{"compound": "Sc3Pt4In", "space_group": "Pmma, #51", "method": "r2SCAN, from the optical spectrum", "Drude plasma frequency [eV]": 5.59}
{"compound": "Na2Pt2Ge", "space_group": "C2/c, #15", "method": "r2SCAN, from the optical spectrum", "Drude plasma frequency [eV]": 2.84}